Calculated properties

| Formula | Symmetry | System | Theory | Remark | top zone-centre optical mode [1/cm] |
|---|---|---|---|---|---|
| NaCuZrS₃ | Cmcm, #63 | - | r2SCAN meta-GGA | without LO-TO splitting | 331 |
| Ca₂Co₄B₄ON | Cmmm, #65 | +2.4% axial strain in the [100] direction | r2SCAN meta-GGA | without LO-TO splitting | 1163 |
| SrScAs | P4/nmm | - | MACE-MPA-0 (machine-learned potential) | without LO-TO splitting | 228 |
| LaAu₂Li₂ | I4/mmm, #139 | - | MACE-MPA-0 (machine-learned potential) | without LO-TO splitting | 339 |
| Ca₂CoPtN | P4/mmm, #123 | - | HSE06 hybrid DFT | without LO-TO splitting | 899 |
| NbMo₂Cu | P4/mmm, #123 | - | DFT (PBEsol) | without LO-TO splitting | 262 |
| zinc blende MgSe | F4̄3m, #216 | - | r2SCAN+D3(BJ) | without LO-TO splitting | 280 |
| CsSrSb₂As₂ | Pm, #6 | - | DFT (PBEsol) | without LO-TO splitting | 211 |